First-principles data

DFT-r2SCAN gives W2FeB2 [#127] a bulk modulus K of 318 GPa.
DFT-r2SCAN gives NiPdCuZn [#216] a DOS at the Fermi level of 0.20 per eV per atom.
DFT-r2SCAN predicts that Al3BP2As2 [Pmm2] has a volume of 19.3 Å³/atom.
r2SCAN shifted to the HSE06 gap gives Li2NiH6 [#225] a direct absorption edge (α = 10 μm⁻¹) of 5.84 eV, an optical absorption coefficient for vertical transitions at a wavelength of 589 nm of 0.00 per μm and a theoretical maximum power conversion efficiency of a 0.5 μm thick solar cell from direct absorption of 0.0 %.
DFT-r2SCAN gives SrPt3In3 [#59] a shear modulus of 24.1 GPa, an elastic modulus of 67.2 GPa, a Poisson's ratio σ of 0.39, a ρ of 11.1 g/cm³, a bulk modulus B of 102 GPa and an A_U of 0.82.
DFT-r2SCAN gives Pd2Ge on ZnO(10-10) a specific interface energy γ_i of 1.45 J m-2.
DFT-r2SCAN gives ordered Sc0.625Al0.375N [#47] a frequency of the lowest Γ-point optical mode (negative values denote imaginary frequencies) of 98.81 1/cm.
PET-OMat-S+D3(BJ) (machine-learned potential) gives Sb2Se3 [#12] a G_VRH of 20.07 GPa, a Hill-averaged Young's modulus of 51.70 GPa and a Poisson's ratio (Voigt–Reuss–Hill average) of 0.288.
DFT-r2SCAN predicts that BaLa2Ti3O10 [Cmcm] has a NLO coefficient d_powder of 0.00 pm/V and a d_max for E(2ω) ∥ E(ω) of 0.00 pm/V.
DFT-r2SCAN gives HfSnO4 [#119] a centroid of the Hf-projected phonon DOS of 173 1/cm, a centroid of the Sn-projected phonon DOS of 218 1/cm and a centroid of the O-projected phonon DOS of 454 1/cm.
DFT-HSE06 gives Co3Mn5O16 [Cm] a theoretical smallest direct band-gap energy E_g,dir of 2.56 eV.
DFT-PBEsol gives orthorhombic NiGe (+2% uniaxial strain along [001]) a frequency of the lowest Γ-point optical mode (negative values denote imaginary frequencies) of 104.5 1/cm.
DFT-HSE06 predicts that NiV3O8 [#5] has a theoretical smallest direct band-gap energy E_g,dir of 2.37 eV.
r2SCAN+rVV10 gives In2Sn3F8 [C2/c] a minimum tin–fluorine bond distance d_min of 2.06 Å and a minimum indium–fluorine bond distance d_min of 2.34 Å.
r2SCAN+rVV10 gives K2Hg2Br5 [#12] a real part ε_1 of the complex permittivity for 633 nm light of 0.92 and an imaginary dielectric function ε_2(633 nm) of 0.07.
DFT-r2SCAN predicts that Ba3Zn8In3 [Immm] has a mean net atomic charge of Ba from Bader analysis of 1.16 e, a mean net atomic charge of Zn from Bader analysis of -0.34 e and a mean net atomic charge of In from Bader analysis of -0.27 e.
DFT-r2SCAN predicts that Y2Pd4SnGe3 [P-4m2] has an electric field gradient V_zz at Y of 2.97 ×10²¹ V/m², an asymmetry parameter η of the Y EFG tensor of 0.27, an electric field gradient V_zz at Sn of -13.3 ×10²¹ V/m² and an asymmetry parameter η of the Sn EFG tensor of 0.00.
r2SCAN+rVV10 gives Ag2InAlSe4 [#82] a minimum aluminum–selenium bond distance d_min of 2.39 Å, a minimum indium–selenium bond distance d_min of 2.59 Å and a minimum silver–selenium bond distance d_min of 2.63 Å.
AMSET (on r2SCAN's bands) gives GeBrF [Pnma] (wavelength: 200, thickness: 2000, diameter: 50, bias: 3, gap: HSE06, bands: semilocal) a μ_e in the photodiode of 7.7 cm² V⁻¹ s⁻¹ and a μ_h (photodiode) of 2.7 cm² V⁻¹ s⁻¹.
PET-MAD-S 1.6 (machine-learned potential) gives YScInN3 [P3m1] (-2.25% biaxial strain in the (10-10) plane, other dimensions held) an E_strained − E_unstrained of 18.05 meV atom⁻¹ and an average of the two in-plane principal stresses (tension taken as positive) of -10.62 GPa.
DFT-r2SCAN gives CaBe2P2 [P-3m1] (at 600 K) a lattice thermal conductivity along the a axis within a single 100 nm grain of 9.4 W/m-K, a lattice contribution to the thermal conductivity along b within one grain of size 100 nm of 9.4 W/m-K and a lattice contribution to the thermal conductivity along c within one grain of size 100 nm of 5.7 W/m-K.
DFT-PBEsol predicts that a neutral V-on-Cr antisite (site 3 of 3) in V3Cr5 [Cmmm] (32-atom cell, V-rich) has an E_f of 0.00 eV.
r2SCAN+U predicts that CaMn2ZrO6 [#146] has a volume of 11.6 Å³/atom.
DFT-r2SCAN gives Ba6Cu3N5 [#105] an E_above_hull of 7 meV atom⁻¹, a cohesive energy of the solid of 3.95 eV per atom and a ρ of 5.71 g/cm³.
r2SCAN+rVV10 predicts that rhombohedral Bi(0001) deposited on orthorhombic Bi2S3(100) has a shortest film–substrate distance of 3.37 Å.
DFT-r2SCAN gives Na2AgPtO4 [#10] a magnetization M of 0.00 μB per atom.
DFT-r2SCAN gives Y2ZnAs [Amm2] a minimum zinc–arsenic bond distance d_min of 2.66 Å, a minimum yttrium–zinc bond distance d_min of 2.97 Å and a minimum yttrium–arsenic bond distance d_min of 2.98 Å.
r2SCAN+rVV10 predicts that Cs2NiP2S6 [P21/c] has an rms displacement u_rms of P along [100] at T = 298 K of 0.101 Å, a root-mean-square displacement of phosphorus atoms along b at 298 K of 0.115 Å, a P c-axis RMS displacement at 298 K of 0.113 Å, an rms displacement u_rms of S along [100] at T = 298 K of 0.119 Å, a root-mean-square displacement of sulfur atoms along b at 298 K of 0.135 Å and a S c-axis RMS displacement at 298 K of 0.133 Å.
r2SCAN+U predicts that CuNi2PtO5 [#65] has a volume of 10.5 Å³/atom.
DFT-PBEsol gives VWZn [P3m1] a volume of 14.1 Å³/atom.
DFT-r2SCAN predicts that the (105) facet of HoRh2Ge2 [#139] has a surface energy σ of 1.36 J m-2.
r2SCAN+SOC gives holes in Pd2Sb [Cmc21] (remark: The undoped crystal's own electrons and holes change the coefficient by 10 μV/K or more up to 10²¹ per cm³ at 300 K, up to 10²¹ at 600 K and up to 10²¹ at 900 K, and the second set's often at heavier doping and lower temperature too. Those values, of which some even have their sign reversed, hang on the overlap, and on giving electrons and holes the same relaxation time. HSE06 gives these bands no gap) a thermopower S with 1e+18 carriers/cm³ at 900 K of 7 μV/K, a thermopower S with 1e+19 carriers/cm³ at 900 K of 7 μV/K, a thermopower S with 1e+20 carriers/cm³ at 900 K of 7 μV/K and a thermopower S with 1e+21 carriers/cm³ at 900 K of 13 μV/K.